Simulation summary

RbTaOI₄ [C2] / r2SCAN+rVV10 shifted to the HSE06 gap / n$_{∞}$: 2.34 / electronic part of the relative permittivity (ε$_{el}$): 5.49 / real part of the complex refractive index at 589 nm: 2.76 / birefringence in the long-wavelength limit: 0.337 / Δn at 589 nm: 0.845 / photon energy at which the direct absorption coefficient reaches 1 μm⁻¹: 2.19 eV
Rb$_{2}$MnCl$_{5}$ [I4mm] / r2SCAN+U+rVV10 shifted to the HSE06 gap / n$_{∞}$: 1.80 / electronic part of the relative permittivity (ε$_{el}$): 3.25 / real part of the complex refractive index at 589 nm: 2.15 / birefringence in the long-wavelength limit: 0.182 / Δn at 589 nm: 0.377 / photon energy at which the direct absorption coefficient reaches 1 μm⁻¹: 2.21 eV
K3NaMo2O8 [C2/c] / r2SCAN shifted to the HSE06 gap / n$_{∞}$: 1.77 / electronic part of the relative permittivity (ε$_{el}$): 3.14 / real part of the complex refractive index at 589 nm: 1.80 / birefringence in the long-wavelength limit: 0.028 / Δn at 589 nm: 0.030 / Abbe number (ν$_{d}$): 34
C$_{2}$H$_{6}$KN$_{4}$O$_{4}$P [Fdd2] / r2SCAN+rVV10 shifted to the HSE06 gap / n$_{∞}$: 1.63 / electronic part of the relative permittivity (ε$_{el}$): 2.65 / real part of the complex refractive index at 589 nm: 1.64 / birefringence in the long-wavelength limit: 0.108 / Δn at 589 nm: 0.114 / Abbe number (ν$_{d}$): 56
AmCm3(PO4)4 [Cm] / r2SCAN shifted to the HSE06 gap / n$_{∞}$: 1.74 / electronic part of the relative permittivity (ε$_{el}$): 3.04 / real part of the complex refractive index at 589 nm: 1.76 / birefringence in the long-wavelength limit: 0.068 / Δn at 589 nm: 0.070 / Abbe number (ν$_{d}$): 77
AuSe$_{6}$Br$_{2}$ [P-1] / r2SCAN+rVV10 shifted to the HSE06 gap / n$_{∞}$: 3.33 / electronic part of the relative permittivity (ε$_{el}$): 11.1 / real part of the complex refractive index at 589 nm: 2.93 / birefringence in the long-wavelength limit: 1.442 / Δn at 589 nm: 0.801 / photon energy at which the direct absorption coefficient reaches 1 μm⁻¹: 1.04 eV
PbAc2S4 [I-42d] / r2SCAN+rVV10 shifted to the HSE06 gap / n$_{∞}$: 2.72 / electronic part of the relative permittivity (ε$_{el}$): 7.38 / real part of the complex refractive index at 589 nm: 2.91 / birefringence in the long-wavelength limit: 0.038 / Δn at 589 nm: 0.053 / Abbe number (ν$_{d}$): 11
AgCuHgSiSe4 [I-4] / r2SCAN shifted to the HSE06 gap / n$_{∞}$: 3.03 / electronic part of the relative permittivity (ε$_{el}$): 9.20 / real part of the complex refractive index at 589 nm: 3.21 / birefringence in the long-wavelength limit: 0.111 / Δn at 589 nm: 0.088 / photon energy at which the direct absorption coefficient reaches 1 μm⁻¹: 0.87 eV
BaBiAtO$_{6}$ [P312] / r2SCAN shifted to the HSE06 gap / n$_{∞}$: 2.11 / electronic part of the relative permittivity (ε$_{el}$): 4.47 / real part of the complex refractive index at 589 nm: 2.22 / birefringence in the long-wavelength limit: 0.156 / Δn at 589 nm: 0.204 / Abbe number (ν$_{d}$): 12
Ba$_{2}$CuO$_{2}$F$_{2}$ [I4/mmm] / r2SCAN shifted to the HSE06 gap / n$_{∞}$: 1.96 / electronic part of the relative permittivity (ε$_{el}$): 3.83 / real part of the complex refractive index at 589 nm: 2.07 / birefringence in the long-wavelength limit: 0.313 / Δn at 589 nm: 0.442 / Abbe number (ν$_{d}$): 9.5
BiSbS$_{3}$ [C2/m] / r2SCAN+rVV10 shifted to the HSE06 gap / n$_{∞}$: 3.50 / electronic part of the relative permittivity (ε$_{el}$): 12.3 / real part of the complex refractive index at 589 nm: 4.28 / birefringence in the long-wavelength limit: 0.428 / Δn at 589 nm: 0.923 / photon energy at which the direct absorption coefficient reaches 1 μm⁻¹: 1.46 eV
Y$_{2}$ScInS$_{6}$ [R3] / r2SCAN shifted to the HSE06 gap / n$_{∞}$: 2.50 / electronic part of the relative permittivity (ε$_{el}$): 6.23 / real part of the complex refractive index at 589 nm: 2.68 / birefringence in the long-wavelength limit: 0.021 / Δn at 589 nm: 0.009 / Abbe number (ν$_{d}$): 9.3
FrBiS2 [R-3m] / r2SCAN shifted to the HSE06 gap + SOC / n$_{∞}$: 2.87 / electronic part of the relative permittivity (ε$_{el}$): 8.24 / real part of the complex refractive index at 589 nm: 3.57 / birefringence in the long-wavelength limit: 0.243 / Δn at 589 nm: 0.565 / photon energy at which the direct absorption coefficient reaches 1 μm⁻¹: 1.84 eV
MgCuP [F-43m] / r2SCAN shifted to the HSE06 gap / n$_{∞}$: 3.13 / electronic part of the relative permittivity (ε$_{el}$): 9.80 / real part of the complex refractive index at 589 nm: 3.60 / photon energy at which the direct absorption coefficient reaches 1 μm⁻¹: 1.83 eV / calculated absorption edge offset above E$_{g}$: 0.26 eV / photon energy at which the direct absorption coefficient reaches 10 μm⁻¹: 2.70 eV
RbMnBr$_{3}$ [P6$_{3}$cm] / r2SCAN+U+rVV10 shifted to the HSE06 gap / n$_{∞}$: 1.82 / electronic part of the relative permittivity (ε$_{el}$): 3.32 / real part of the complex refractive index at 589 nm: 1.86 / birefringence in the long-wavelength limit: 0.021 / Δn at 589 nm: 0.022 / Abbe number (ν$_{d}$): 30
La$_{3}$O$_{4}$At [P4/mmm] / r2SCAN shifted to the HSE06 gap + SOC / n$_{∞}$: 2.13 / electronic part of the relative permittivity (ε$_{el}$): 4.55 / real part of the complex refractive index at 589 nm: 2.21 / birefringence in the long-wavelength limit: 0.120 / Δn at 589 nm: 0.145 / Abbe number (ν$_{d}$): 21
BaCoOS [Cmcm] / r2SCAN shifted to the HSE06 gap / n$_{∞}$: 2.22 / electronic part of the relative permittivity (ε$_{el}$): 4.92 / real part of the complex refractive index at 589 nm: 2.32 / birefringence in the long-wavelength limit: 0.106 / Δn at 589 nm: 0.127 / Abbe number (ν$_{d}$): 14
LiDyZrS4 [Imma] / r2SCAN shifted to the HSE06 gap / n$_{∞}$: 2.46 / electronic part of the relative permittivity (ε$_{el}$): 6.03 / real part of the complex refractive index at 589 nm: 2.73 / birefringence in the long-wavelength limit: 0.122 / Δn at 589 nm: 0.262 / photon energy at which the direct absorption coefficient reaches 1 μm⁻¹: 2.25 eV
Cs$_{2}$AmF$_{8}$ [I4/mmm] / r2SCAN shifted to the HSE06 gap / n$_{∞}$: 1.61 / electronic part of the relative permittivity (ε$_{el}$): 2.59 / real part of the complex refractive index at 589 nm: 1.71 / birefringence in the long-wavelength limit: 0.010 / Δn at 589 nm: 0.023 / photon energy at which the direct absorption coefficient reaches 1 μm⁻¹: 2.65 eV
Na$_{2}$Hf(PO$_{4}$)$_{2}$ [P-3] / r2SCAN shifted to the HSE06 gap / n$_{∞}$: 1.60 / electronic part of the relative permittivity (ε$_{el}$): 2.55 / real part of the complex refractive index at 589 nm: 1.61 / birefringence in the long-wavelength limit: 0.007 / Δn at 589 nm: 0.007 / Abbe number (ν$_{d}$): 59
KCeMgBr$_{6}$ [P-31c] / r2SCAN+U shifted to the HSE06 gap / n$_{∞}$: 1.64 / electronic part of the relative permittivity (ε$_{el}$): 2.68 / real part of the complex refractive index at 589 nm: 1.66 / birefringence in the long-wavelength limit: 0.026 / Δn at 589 nm: 0.028 / Abbe number (ν$_{d}$): 50
CePa$_{2}$O$_{7}$ [R-3m] / r2SCAN shifted to the HSE06 gap / n$_{∞}$: 2.32 / electronic part of the relative permittivity (ε$_{el}$): 5.37 / real part of the complex refractive index at 589 nm: 2.42 / birefringence in the long-wavelength limit: 0.072 / Δn at 589 nm: 0.095 / Abbe number (ν$_{d}$): 15
CsSr$_{4}$(BO$_{3}$)$_{3}$ [Ama2] / r2SCAN shifted to the HSE06 gap / n$_{∞}$: 1.73 / electronic part of the relative permittivity (ε$_{el}$): 2.99 / real part of the complex refractive index at 589 nm: 1.75 / birefringence in the long-wavelength limit: 0.021 / Δn at 589 nm: 0.022 / Abbe number (ν$_{d}$): 61
Ca2Zn2P3 [C2/m] / r2SCAN shifted to the HSE06 gap / n$_{∞}$: 3.11 / electronic part of the relative permittivity (ε$_{el}$): 9.64 / real part of the complex refractive index at 589 nm: 3.61 / birefringence in the long-wavelength limit: 0.145 / Δn at 589 nm: 0.623 / photon energy at which the direct absorption coefficient reaches 1 μm⁻¹: 1.69 eV
ordered Rb$_{1.5}$K$_{0.5}$LiBi [P3m1] / r2SCAN+rVV10 shifted to the HSE06 gap / n$_{∞}$: 2.74 / electronic part of the relative permittivity (ε$_{el}$): 7.52 / real part of the complex refractive index at 589 nm: 3.15 / birefringence in the long-wavelength limit: 0.177 / Δn at 589 nm: 0.363 / photon energy at which the direct absorption coefficient reaches 1 μm⁻¹: 0.77 eV
C$_{16}$H$_{15}$BrN$_{2}$OS$_{2}$ [P-1] / r2SCAN+rVV10 shifted to the HSE06 gap / n$_{∞}$: 1.94 / electronic part of the relative permittivity (ε$_{el}$): 3.76 / real part of the complex refractive index at 589 nm: 2.06 / birefringence in the long-wavelength limit: 0.471 / Δn at 589 nm: 0.665 / Abbe number (ν$_{d}$): 7.7
Tb$_{3}$CuSiSe$_{7}$ [P6$_{3}$] / r2SCAN shifted to the HSE06 gap / n$_{∞}$: 2.77 / electronic part of the relative permittivity (ε$_{el}$): 7.65 / real part of the complex refractive index at 589 nm: 2.99 / birefringence in the long-wavelength limit: 0.075 / Δn at 589 nm: 0.115 / photon energy at which the direct absorption coefficient reaches 1 μm⁻¹: 2.86 eV
K$_{2}$NaVI$_{6}$ [R-3] / r2SCAN+U+rVV10 shifted to the HSE06 gap / n$_{∞}$: 2.04 / electronic part of the relative permittivity (ε$_{el}$): 4.14 / real part of the complex refractive index at 589 nm: 2.18 / birefringence in the long-wavelength limit: 0.028 / Δn at 589 nm: 0.257 / photon energy at which the direct absorption coefficient reaches 1 μm⁻¹: 1.86 eV
K₂AgAlAs₂ [Ibam] / r2SCAN+rVV10 shifted to the HSE06 gap / n$_{∞}$: 2.80 / electronic part of the relative permittivity (ε$_{el}$): 7.82 / real part of the complex refractive index at 589 nm: 3.27 / birefringence in the long-wavelength limit: 0.221 / Δn at 589 nm: 0.208 / photon energy at which the direct absorption coefficient reaches 1 μm⁻¹: 1.71 eV
Cs2RbCdH5 [I4/mcm] / r2SCAN shifted to the HSE06 gap / n$_{∞}$: 1.74 / electronic part of the relative permittivity (ε$_{el}$): 3.02 / real part of the complex refractive index at 589 nm: 1.79 / birefringence in the long-wavelength limit: 0.014 / Δn at 589 nm: 0.019 / Abbe number (ν$_{d}$): 20
Na$_{2}$Ag$_{2}$CdCl$_{6}$ [C2/m] / r2SCAN shifted to the HSE06 gap / n$_{∞}$: 1.80 / electronic part of the relative permittivity (ε$_{el}$): 3.25 / real part of the complex refractive index at 589 nm: 1.84 / birefringence in the long-wavelength limit: 0.012 / Δn at 589 nm: 0.016 / Abbe number (ν$_{d}$): 33
ZrS$_{2}$Br$_{12}$ [R-3m] / r2SCAN+rVV10 shifted to the HSE06 gap / n$_{∞}$: 2.24 / electronic part of the relative permittivity (ε$_{el}$): 5.00 / real part of the complex refractive index at 589 nm: 2.51 / birefringence in the long-wavelength limit: 0.350 / Δn at 589 nm: 0.501 / photon energy at which the direct absorption coefficient reaches 1 μm⁻¹: 2.79 eV